formula, symmetry, system, functional, remark, "κl,avg at T = 300 K from r²SCAN+U [W/m·K]", smallest principal value of the lattice thermal conductivity tensor at 300 K from the Boltzmann transport equation with r²SCAN+U [W/m·K], "κL,max/κL,min at 300 K from the r²SCAN+U phonon BTE"
MnPtRh2O6, R3, temperature: 300, Boltzmann equation in r2SCAN+U, without scattering by spins, 21.9, 19.75, 1.16